First-principles data

HSE06 hybrid DFT run on O8SnSr6 [Fm-3m], Vac_Sr defect finished: (2-/-) defect level above the top of the valence band = 1.15 eV, (2-/-) defect level below the bottom of the conduction band = 2.82 eV